DFT results

tetragonal Zn2WTi3 [P4/mmm] / HISS / cell volume V (Z = 1): 93.85 Å³
rocksalt GeSe / DFT (LDA) / unit-cell volume (Z = 4): 168.3 Å³
TaPt6Sn [P4/mmm] / DFT-r2SCAN / cell volume (Z = 1): 128.3 Å³ / volume per atom: 16.03 Å³
tetragonal AlO [I4/mmm] / DFT-HSE06 / cell volume V: 101.8 Å³ / number of formula units Z: 4
CsCaHClF [Pmmm] / HISS / unit-cell volume: 120.2 Å³ / number of formula units Z: 1
D022 Ni3Ta / DFT-PBE / conventional cell volume: 99.12 Å³ / number of formula units Z: 2
orthorhombic CoMg3Ca4S8 [Fmm2] / DFT-PBEsol (remark: doubtful) / cell volume V (Z = 4): 1287 Å³
tetragonal PtRhIr2 [I4/mmm] / SevenNet-l3i5 (machine-learned potential) / conventional cell volume (8 atoms): 118.1 Å³
trigonal Sn4S2Se5Te [P3m1] / DFT (LDA) / unit cell volume (12 atoms): 290.9 Å³
orthorhombic VIn3O4 [Imm2] / DFT-PBEsol / conventional cell volume: 285.7 Å³ / number of atoms in the cell: 16
dittmarite-type KH2NiPO5 / SevenNet-l3i5 (machine-learned potential) / cell volume V (20 atoms): 223.6 Å³ / volume per atom: 11.18 Å³
triclinic Al4Cd4CaSrN8 [P1] / DFT-PBEsol / conventional cell volume: 241.6 Å³ / number of atoms in the cell: 18
2H-NbS2 [P63/mmc] / GFN1-xTB (tight binding) (remark: doubtful: it relaxed to a cell whose proportions differ from the given one's by over 8%) / conventional cell volume (6 atoms): 97.64 Å³
orthorhombic Hg2STe [Pmc2_1] / DFT-r2SCAN / volume of the conventional unit cell: 245.1 Å³ / number of atoms in the cell: 8
tetragonal SnCu2Au [I-4m2] / DFT-PBEsol / volume of the conventional unit cell: 123.4 Å³ / number of atoms in the cell: 8
orthorhombic Zn4Pd [Immm] / DFT-r2SCAN / cell volume V (10 atoms): 140.8 Å³ / volume per atom: 14.08 Å³
hexagonal Co2Li9Ca [P6/mmm] / DFT-PBEsol / cell volume (Z = 1): 206.3 Å³
monoclinic Ba2SeSI2 [C2] / r2SCANh / unit cell volume (Z = 2): 461.6 Å³
orthorhombic NiFe2Co3 [Pmm2] / MEAM (force field) / cell volume (6 atoms): 68.04 Å³
tetragonal InFrO2 [I-42d] / r2SCAN0 / cell volume: 344.8 Å³ / number of atoms in the cell: 16 / volume per atom: 21.55 Å³
rhombohedral MnCuSeTe [R3m] / PET-OMat-S (machine-learned potential) (remark: not the ground state) / unit cell volume (hexagonal axes): 240.2 Å³ / number of formula units Z: 3
Ge2TeS [R3m] / DFT-PBE / cell volume (hexagonal axes, 12 atoms): 294.8 Å³
tetragonal ZnBaAsF [P4/nmm] / DFT-r2SCAN / cell volume: 171.5 Å³ / number of atoms in the cell: 8 / volume per atom: 21.44 Å³
orthorhombic TaZr2TlO8 [Cmmm] / DFT-r2SCAN / cell volume: 309.8 Å³ / number of atoms in the cell: 24 / volume per atom: 12.91 Å³